* D019 WCo3 (P6_3/mmc), -0.8% (10-10) biaxial strain: DFT-r2SCAN net spin moment 0.39 μ_B/atom
* Ti2NbFe3 (P4/mmm): DFT-r2SCAN net spin moment 0.34 μ_B/atom
* (1 0 0)-oriented tetragonal UIrSi3 surface (I4mm), 8.2 Å thin film: DFT-r2SCAN (remark: doubtful: the cell isn't fully relaxed) net spin moment 0.51 μ_B/atom
* tetragonal GaAlSb2 (P-4m2): HSEsol net spin moment 0.00 μ_B/atom
* monoclinic Ni3Cu (C2/m): TM net spin moment 0.41 μ_B/atom
* monoclinic NaSn6Ge24MoTe32 (Cm): r2SCAN+rVV10 (remark: the magnetic order is undecided) net spin moment 0.05 μ_B/atom
* tetragonal UCoP2 (P4/nmm), +1% uniaxial deformation along [001]: DFT (LDA) net spin moment 0.19 μ_B/atom
* AcBiOTe2 (P4/nmm): optB86b-vdW net spin moment 0.00 μ_B/atom